Calculated properties

With DFT-HSE06, we obtain for Al7TiV7BO28 (space group P1) a calculated lowest direct bandgap of 2.38 eV, a D_calc of 3.60 g/cm^3 and an E_hull (compound itself excluded from the hull) of 68 meV per atom.
With DFT-r2SCAN, we obtain for Ba2TbO3Cl (space group P4/nmm) (remark: 4f levels left out) a calculated lowest direct bandgap of 3.74 eV.
With DFT-HSE06, we obtain for Mn6O7F5 (space group P1, triclinic) a calculated lowest direct bandgap of 3.00 eV.
Calculations on Al2SiO4F2 (space group Pnma) with GW (G0W0@r2SCAN) yield a calculated lowest direct bandgap of 10.05 eV, a QP weight at the VBM of 0.83 and a quasiparticle residue at the bottom of the conduction band of 0.87.
Calculations on PdVO4 (space group I41md, tetragonal) with DFT-HSE06 yield a calculated lowest direct bandgap of 1.78 eV.
With DFT-r2SCAN, we obtain for La3ONS2 (space group C2/m) a calculated lowest direct bandgap of 2.28 eV.
Calculations on Li3TcO4 (space group Pmmn, orthorhombic) with DFT-r2SCAN yield a calculated lowest direct bandgap of 1.67 eV.
Calculations on NaCeMo2O8 (space group I-4) with r2SCAN+U yield a calculated lowest direct bandgap of 0.72 eV.